Formula, Symmetry, Method, Result
tetragonal YInP2O8, I-4m2, DFT (r2SCAN), "rms displacement at 298 K (Y, c) 0.053 Å; rms displacement at 298 K (Y, perpendicular to c) 0.065 Å; rms displacement at 298 K (In, c) 0.058 Å; rms displacement at 298 K (In, perpendicular to c) 0.072 Å; rms displacement at 298 K (P, c) 0.051 Å; rms displacement at 298 K (P, perpendicular to c) 0.066 Å"
trigonal Ga2EuSi2O8, P-3, DFT (r2SCAN), "rms displacement at 298 K (O, c) 0.099 Å; rms displacement at 298 K (O, perpendicular to c) 0.107 Å"
monoclinic TiAl2Cl8, C2/c, r²SCAN+U+rVV10, "rms displacement at 298 K (Cl, a) 0.174 Å; rms displacement at 298 K (Cl, b) 0.183 Å; rms displacement at 298 K (Cl, c) 0.156 Å"
orthorhombic AgPd2Ca2, Immm, DFT (r2SCAN), "rms displacement at 298 K (Ag, a) 0.097 Å; rms displacement at 298 K (Ag, b) 0.108 Å; rms displacement at 298 K (Ag, c) 0.155 Å"
monoclinic Ni2Li3SbO6, C2/m, r²SCAN+U, "rms displacement at 298 K (Li, a) 0.148 Å; rms displacement at 298 K (Li, b) 0.138 Å; rms displacement at 298 K (Li, c) 0.123 Å; rms displacement at 298 K (Ni, a) 0.060 Å; rms displacement at 298 K (Ni, b) 0.060 Å; rms displacement at 298 K (Ni, c) 0.074 Å"
tetragonal ScCuBa2O4, P4/mmm, DFT (r2SCAN), "rms displacement at 298 K (Ba, c) 0.081 Å; rms displacement at 298 K (Ba, perpendicular to c) 0.092 Å; rms displacement at 298 K (Cu, c) 0.071 Å; rms displacement at 298 K (Cu, perpendicular to c) 0.103 Å; rms displacement at 298 K (Sc, c) 0.092 Å; rms displacement at 298 K (Sc, perpendicular to c) 0.064 Å"
orthorhombic InGdO3, Pnma, DFT (r2SCAN), "rms displacement at 298 K (Gd, a) 0.066 Å; rms displacement at 298 K (Gd, b) 0.093 Å; rms displacement at 298 K (Gd, c) 0.075 Å; rms displacement at 298 K (In, a) 0.063 Å; rms displacement at 298 K (In, b) 0.067 Å; rms displacement at 298 K (In, c) 0.066 Å"
Cu2FeSnS4, P-42m, DFT (r2SCAN), "rms displacement at 298 K (S, c) 0.094 Å; rms displacement at 298 K (S, perpendicular to c) 0.098 Å"
α-Cr2CaO4, -, r²SCAN+U, "rms displacement at 298 K (O, a) 0.068 Å; rms displacement at 298 K (O, b) 0.070 Å; rms displacement at 298 K (O, c) 0.066 Å"
monoclinic PdSiSe3, C2/m, r²SCAN+rVV10, "rms displacement at 298 K (Pd, a) 0.138 Å; rms displacement at 298 K (Pd, b) 0.087 Å; rms displacement at 298 K (Pd, c) 0.113 Å; rms displacement at 298 K (Si, a) 0.141 Å; rms displacement at 298 K (Si, b) 0.089 Å; rms displacement at 298 K (Si, c) 0.116 Å"
hexagonal GaBaAsO, P6_3mc, DFT (r2SCAN), "rms displacement at 298 K (Ba, c) 0.107 Å; rms displacement at 298 K (Ba, perpendicular to c) 0.094 Å; rms displacement at 298 K (Ga, c) 0.089 Å; rms displacement at 298 K (Ga, perpendicular to c) 0.097 Å; rms displacement at 298 K (As, c) 0.092 Å; rms displacement at 298 K (As, perpendicular to c) 0.090 Å"
Y2GaSbO7, Imma, DFT (r2SCAN), "rms displacement at 298 K (Sb, a) 0.048 Å; rms displacement at 298 K (Sb, b) 0.049 Å; rms displacement at 298 K (Sb, c) 0.049 Å; rms displacement at 298 K (O, a) 0.071 Å; rms displacement at 298 K (O, b) 0.074 Å; rms displacement at 298 K (O, c) 0.072 Å"
LiCaGaN2, P21/c, DFT (r2SCAN), "rms displacement at 298 K (Ga, a) 0.061 Å; rms displacement at 298 K (Ga, b) 0.063 Å; rms displacement at 298 K (Ga, c) 0.064 Å; rms displacement at 298 K (N, a) 0.070 Å; rms displacement at 298 K (N, b) 0.071 Å; rms displacement at 298 K (N, c) 0.070 Å"
orthorhombic Sr4N2S, Cmcm, DFT (r2SCAN), "rms displacement at 298 K (Sr, a) 0.100 Å; rms displacement at 298 K (Sr, b) 0.097 Å; rms displacement at 298 K (Sr, c) 0.098 Å; rms displacement at 298 K (N, a) 0.116 Å; rms displacement at 298 K (N, b) 0.106 Å; rms displacement at 298 K (N, c) 0.108 Å"
orthorhombic HgCs2Se2, Pbam, r²SCAN+rVV10, "rms displacement at 298 K (Se, a) 0.168 Å; rms displacement at 298 K (Se, b) 0.182 Å; rms displacement at 298 K (Se, c) 0.169 Å"
orthorhombic Sc3BO6, Cmc2_1, DFT (r2SCAN), "rms displacement at 298 K (Sc, a) 0.063 Å; rms displacement at 298 K (Sc, b) 0.068 Å; rms displacement at 298 K (Sc, c) 0.063 Å; rms displacement at 298 K (B, a) 0.069 Å; rms displacement at 298 K (B, b) 0.065 Å; rms displacement at 298 K (B, c) 0.060 Å"
orthorhombic Ga2SrSe4, Cccm, r²SCAN+rVV10, "rms displacement at 298 K (Sr, a) 0.135 Å; rms displacement at 298 K (Sr, b) 0.109 Å; rms displacement at 298 K (Sr, c) 0.108 Å; rms displacement at 298 K (Ga, a) 0.086 Å; rms displacement at 298 K (Ga, b) 0.112 Å; rms displacement at 298 K (Ga, c) 0.114 Å"
ZnAlBS4, I-4, DFT (r2SCAN), "rms displacement at 298 K (S, c) 0.091 Å; rms displacement at 298 K (S, perpendicular to c) 0.085 Å"
tetragonal Ti2Bi2Sr2OF2, I4/mmm, DFT (r2SCAN), "rms displacement at 298 K (O, c) 0.105 Å; rms displacement at 298 K (O, perpendicular to c) 0.074 Å; rms displacement at 298 K (F, c) 0.114 Å; rms displacement at 298 K (F, perpendicular to c) 0.099 Å"
NiSeO4, Cmcm, r²SCAN+U, "rms displacement at 298 K (O, a) 0.089 Å; rms displacement at 298 K (O, b) 0.088 Å; rms displacement at 298 K (O, c) 0.087 Å"
HgZnS2, Pmc21, DFT (r2SCAN), "rms displacement at 298 K (S, a) 0.113 Å; rms displacement at 298 K (S, b) 0.121 Å; rms displacement at 298 K (S, c) 0.117 Å"
monoclinic BeLuRbF6, P2_1/m, DFT (r2SCAN), "rms displacement at 298 K (Be, a) 0.087 Å; rms displacement at 298 K (Be, b) 0.086 Å; rms displacement at 298 K (Be, c) 0.086 Å; rms displacement at 298 K (F, a) 0.105 Å; rms displacement at 298 K (F, b) 0.115 Å; rms displacement at 298 K (F, c) 0.113 Å"
CoNi7, P-6m2, DFT (r2SCAN), "rms displacement at 298 K (Co, c) 0.069 Å; rms displacement at 298 K (Co, perpendicular to c) 0.069 Å; rms displacement at 298 K (Ni, c) 0.069 Å; rms displacement at 298 K (Ni, perpendicular to c) 0.072 Å"
monoclinic K2Mg(SO4)2·6H2O, P2_1/c, DFT (r2SCAN), "rms displacement at 298 K (H, a) 0.183 Å; rms displacement at 298 K (H, b) 0.188 Å; rms displacement at 298 K (H, c) 0.181 Å; rms displacement at 298 K (S, a) 0.126 Å; rms displacement at 298 K (S, b) 0.131 Å; rms displacement at 298 K (S, c) 0.118 Å"
triclinic Ti3HfO8, P-1, DFT (r2SCAN), "rms displacement at 298 K (Hf, a) 0.056 Å; rms displacement at 298 K (Hf, b) 0.056 Å; rms displacement at 298 K (Hf, c) 0.057 Å; rms displacement at 298 K (Ti, a) 0.066 Å; rms displacement at 298 K (Ti, b) 0.065 Å; rms displacement at 298 K (Ti, c) 0.064 Å"
triclinic SrCuS2O8, P-1, DFT (r2SCAN), "rms displacement at 298 K (Sr, a) 0.100 Å; rms displacement at 298 K (Sr, b) 0.111 Å; rms displacement at 298 K (Sr, c) 0.127 Å; rms displacement at 298 K (Cu, a) 0.082 Å; rms displacement at 298 K (Cu, b) 0.094 Å; rms displacement at 298 K (Cu, c) 0.096 Å"
orthorhombic TiBaOF4, Pbcm, DFT (r2SCAN), "rms displacement at 298 K (Ba, a) 0.111 Å; rms displacement at 298 K (Ba, b) 0.095 Å; rms displacement at 298 K (Ba, c) 0.104 Å; rms displacement at 298 K (Ti, a) 0.095 Å; rms displacement at 298 K (Ti, b) 0.077 Å; rms displacement at 298 K (Ti, c) 0.076 Å"
trigonal Ir2MgBa3O9, P-3m1, DFT (r2SCAN), "rms displacement at 298 K (O, c) 0.082 Å; rms displacement at 298 K (O, perpendicular to c) 0.082 Å"
monoclinic Al3YN4, Cm, DFT (r2SCAN), "rms displacement at 298 K (N, a) 0.070 Å; rms displacement at 298 K (N, b) 0.069 Å; rms displacement at 298 K (N, c) 0.069 Å"
monoclinic SnMnSe4, P2/m, r²SCAN+rVV10, "rms displacement at 298 K (Se, a) 0.101 Å; rms displacement at 298 K (Se, b) 0.101 Å; rms displacement at 298 K (Se, c) 0.127 Å"
monoclinic RhSbP, P2_1/c, DFT (r2SCAN), "rms displacement at 298 K (Rh, a) 0.055 Å; rms displacement at 298 K (Rh, b) 0.055 Å; rms displacement at 298 K (Rh, c) 0.055 Å; rms displacement at 298 K (Sb, a) 0.063 Å; rms displacement at 298 K (Sb, b) 0.061 Å; rms displacement at 298 K (Sb, c) 0.063 Å"
orthorhombic CuLaBaS3, Pnma, DFT (r2SCAN), "rms displacement at 298 K (Cu, a) 0.111 Å; rms displacement at 298 K (Cu, b) 0.127 Å; rms displacement at 298 K (Cu, c) 0.114 Å; rms displacement at 298 K (S, a) 0.090 Å; rms displacement at 298 K (S, b) 0.091 Å; rms displacement at 298 K (S, c) 0.095 Å"